Computed values

We ran r²SCAN on Mo2Rh3Pt3 (space group P-6m2) and found that its reflectivity at 450 nm is 71 %, its reflectivity at 550 nm is 64 %, its reflectivity at 633 nm is 64 % and its reflectivity at 650 nm is 64 %.
We ran r²SCAN on CrFeB3 (space group Cmcm) and found that its reflectivity at 450 nm is 48 %, its reflectivity at 550 nm is 54 %, its reflectivity at 633 nm is 52 % and its reflectivity at 650 nm is 52 %.
When Ca2NiRh4B4 (space group Fmmm) is calculated with r²SCAN, the reflectivity at 450 nm is 44 %, the reflectivity at 550 nm is 52 %, the reflectivity at 633 nm is 58 % and the reflectivity at 650 nm is 59 %.
When Ca2Au4ZnSn3 (space group P-4m2) is calculated with r²SCAN, the reflectivity at 450 nm is 51 %, the reflectivity at 550 nm is 58 %, the reflectivity at 633 nm is 56 % and the reflectivity at 650 nm is 55 %.